Computed values

| Crystal | Symmetry | expt. | Functional | Remark | Result |
|---|---|---|---|---|---|
| Ag3SnTe3 | P21/c | - | r2SCAN+rVV10 | - | D_calc 6.40 g/cc; energy relative to competing phases 120 meV per atom; cohesive energy 2.96 eV per atom |
| Ag12Zn11In12OsSe36 | Cm | - | r2SCAN+rVV10 | - | D_calc 5.75 g/cc; energy relative to competing phases 63 meV per atom; cohesive energy 3.23 eV per atom; density of states at the Fermi level 0.02 per eV per atom |
| NaHf2Te3 | P-6m2 | - | DFT (r2SCAN) | - | D_calc 8.04 g/cc; cohesive energy 4.27 eV per atom; density of states at the Fermi level 0.651 per eV per atom |
| SrV2O5 | Pmmn | - | DFT (r2SCAN) | - | D_calc 4.21 g/cc; energy relative to competing phases 5 meV per atom; cohesive energy 6.08 eV per atom |
| MnF2 | P-31m | MnF2 (P42/mnm): density 3.98 g/cm³ (single crystal) | r2SCAN+U | - | D_calc 3.99 g/cc |
| L21 Co2MnAl | - | - | DFT (r2SCAN) | - | D_calc 7.31 g/cc; energy relative to competing phases 8 meV per atom; cohesive energy 4.42 eV per atom; density of states at the Fermi level 0.41 per eV per atom |
| GdSi62P | R3m | - | DFT (r2SCAN) | - | D_calc 2.45 g/cc; energy relative to competing phases 78 meV per atom; cohesive energy 4.62 eV per atom |
| chalcopyrite ZnSnAs2 | I-42d | density 5.53 g/cm³ (298 K, pycnometry) | rev-vdW-DF2 | - | D_calc 5.38 g/cc; energy relative to competing phases -58 meV per atom; density of states at the Fermi level 0.00 per eV per atom |
| CaBiSe3 | C2/m | - | hybrid DFT (HSE06) | - | D_calc 5.121 g/cc; ⟨dNN⟩ 2.710 Å; lattice parameter along the a axis 14.99 Å; lattice constant b 5.584 Å; unit-cell parameter c 8.271 Å; β (conventional cell) 114.5 ° |
| Sc3GaO6 | Ia-3 | - | DFT (r2SCAN) | - | D_calc 4.38 g/cc; energy relative to competing phases 45 meV per atom; cohesive energy 6.57 eV per atom |
| HgZn4SeS3Te | Pm | - | DFT-PBEsol | - | D_calc 5.633 g/cc; ⟨dNN⟩ 2.402 Å; lattice parameter along the a axis 6.853 Å; lattice constant b 3.959 Å; unit-cell parameter c 16.77 Å; β (conventional cell) 97.80 ° |
| amorphous Sn0.68Ga0.32O1.84 | - | - | r2SCAN+rVV10 | a learned potential made the glass | material density 6.179 g/cc; elastic modulus 124.427 GPa; average cation coordination 5.542; mean bond length ⟨d⟩ 2.020 Å; ΔEf -1.799 eV per atom |
| amorphous Fe0.47Co0.3B0.23 | - | - | DFT (r2SCAN) | a learned potential made the glass | material density 7.642 g/cc; mean number of nearest neighbours 12.185; mean bond length ⟨d⟩ 2.433 Å; ΔEf -0.002 eV per atom |
| Hf2Ta4W6Si | R-3m | - | DFT (r2SCAN) | - | D_calc 16.18 g/cc; energy relative to competing phases 127 meV per atom; cohesive energy 7.61 eV per atom; density of states at the Fermi level 0.63 per eV per atom |
| Ta2TiBi | Cmcm | - | DFT-PBEsol | - | D_calc 13.27 g/cc; ⟨dNN⟩ 2.831 Å; lattice parameter along the a axis 3.531 Å; lattice constant b 19.23 Å; unit-cell parameter c 4.561 Å; average nearest-neighbor distance at the 12-coordinate Ta site 2.981 Å |
| Y2TaGeC2 | P63/mmc | - | DFT (r2SCAN) | - | D_calc 7.66 g/cc; energy relative to competing phases 102 meV per atom; cohesive energy 6.55 eV per atom; density of states at the Fermi level 0.21 per eV per atom |